DFT results

- MgZnSc4Se8 in F-43m: r2SCAN meta-GGA cell volume V 1366 Å³, number of formula units Z 4
- Ir2PdGe in P2_1/m: r2SCAN meta-GGA cell volume V 1067 Å³, number of formula units Z 18